Computed values

orthorhombic TaRhB (space group Cmcm, #63) by DFT-r2SCAN -> on-site magnetic moment m_Rh 0.11 μB
orthorhombic CuReO4 (space group Cmcm, #63) by r2SCAN+U+rVV10 -> mass density 6.50 g/cc, decomposition energy (negative if stable) 26 meV per atom [experimental value: CuReO4 (phase not stated): density = 5.7 g/cm³]
tetragonal Sr2MgGa (space group P4/mmm, #123) by DFT-r2SCAN -> perceptual lightness L* 83, redness (a*) -2, b* 2, CIELAB chroma C* 3
tetragonal LiTlTe2 (space group I-42d, #122) by r2SCAN shifted to the HSE06 gap with spin–orbit coupling -> theoretical offset of the absorption onset above the band gap 0.05 eV, direct-transition absorption onset at α = 10 × 10⁴ cm⁻¹ 1.81 eV, direct contribution to the absorption coefficient at 589 nm 29 per μm, ideal solar conversion efficiency of a 0.5 micron thick PV cell without phonon-assisted absorption 31.5 %
film of cubic Pr2O3 (100) on orthorhombic La2TiO5 (010) by r2SCAN+rVV10 with HSE06 band edges (remark: 4f levels left out) -> Ev(Pr2O3) - Ev(La2TiO5) -0.0486 eV, Ec(Pr2O3) - Ec(La2TiO5) -0.0990 eV
BaSi0.875Ge0.125O3 (space group P212121, #19), substitutionally disordered alloy by DFT-HSE06 -> theoretical E_gap with SO coupling 6.16 eV, theoretical Eg (direct) 6.34 eV, theoretical band-gap bowing 1.02 eV
cubic Ru3Sn7 (space group Im-3m, #229), T = 300 K by DFT-r2SCAN -> phonon frequency at which cumulative κ_lat reaches 50% of the total 41 cm-1, phonon frequency at which cumulative κ_lat reaches 90% of the total 94 cm-1
monoclinic W3NiP4 (space group Pm, #6) by DFT-r2SCAN -> perceptual lightness L* 76, redness (a*) 0.00, b* 3, CIELAB chroma C* 3
rhombohedral Fe3Co (space group R-3m, #166) by r2SCAN with spin–orbit coupling -> mL(Co) with spins along the c direction 0.065 μB, orbital magnetic moment of cobalt with spins along the a axis 0.070 μB
orthorhombic TaPdGe (space group Pnma, #62) by DFT-r2SCAN -> average atomic basin volume of tantalum from Bader analysis 15.3 Å3, average atomic basin volume of palladium from Bader analysis 16.7 Å3, average atomic basin volume of germanium from Bader analysis 15.3 Å3
InB3O6 (space group C2) by DFT-r2SCAN -> ε∞ (r2SCAN) 2.66
tetragonal TiNi9As2 (space group P4/mmm, #123) by DFT-r2SCAN -> volume per atom 11.3 Å3/atom
Cu2CdMnS4 (space group I-42m) by DFT-r2SCAN -> net magnetic moment μ 0.38 Bohr magnetons per atom
trigonal Sr2CaSe3 (space group P-3m1, #164) by DFT-PBEsol -> hole effective mass (harmonic mean over directions) 0.390 m_e, G_VRH 30.55 GPa, VRH-averaged elastic modulus E 75.43 GPa, elastic stiffness coefficient c11 85.34 GPa, elastic stiffness coefficient c12 24.49 GPa
MoTeSe (space group P-3m1) by rev-vdW-DF2 -> formation energy -0.44 eV per atom
orthorhombic HfNbGe (space group Pnma, #62) by DFT-r2SCAN -> absorption cross section per unit volume of a small sphere in water from 400 to 700 nm 13 μm²/μm³, absorption cross section per unit volume of a small sphere in water from 700 to 1350 nm 4.7 μm²/μm³
CaSiO3-walstromite by DFT-r2SCAN -> 11 component of the elastic stiffness tensor in Voigt notation 145 GPa, 12 component of the elastic stiffness tensor in Voigt notation 47.7 GPa, 13 component of the elastic stiffness tensor in Voigt notation 47.8 GPa, 22 component of the elastic stiffness tensor in Voigt notation 165 GPa, 23 component of the elastic stiffness tensor in Voigt notation 42.9 GPa, 33 component of the elastic stiffness tensor in Voigt notation 184 GPa
monoclinic Ca2PdCu (space group P21/m, #11) by DFT-r2SCAN -> formation energy -0.43 eV per atom
chalcopyrite CuBSe2 (space group I-42d, #122), F-for-Se substitution (F_Se) by r2SCAN with HSE06 band edges -> photoluminescence linewidth at room temperature for recombination of a valence-band hole with the defect in charge state 0 0.38 eV
LaAu (space group Pnma), (001) surface, 5.9 Å film by DFT-r2SCAN -> vacuum work function 2.60 eV
orthorhombic Ti3NbC3N (space group Amm2, #38) by DFT-PBEsol -> Debye temperature derived from elastic moduli 908.2 K
amorphous Hf0.53La0.38Zr0.09O1.81 by r2SCAN+rVV10 (remark: a learned potential made the glass) -> ρ 7.84 g/cc
As4S3O (space group P1), +3% biaxial strain in the (001) plane by PET-OMAD-S+D3(BJ) (machine-learned potential) -> volume per atom 20.0 Å3/atom
rhombohedral KBrF6 (space group R-3, #148), in the KClF6 lattice by r2SCAN+D4 -> ε(0) 7.1